HoRh2Ge2 (I4/mmm)
functional: r2SCAN meta-GGA
occupation n_5d per Ho atom: 2.0
occupied Ho 5d band centre relative to EF: -2.97 eV
occupation n_4d per Rh atom: 8.4
occupied Rh 4d band centre relative to EF: -3.19 eV
occupation n_4s per Ge atom: 1.3
occupied Ge 4s band centre relative to EF: -9.79 eV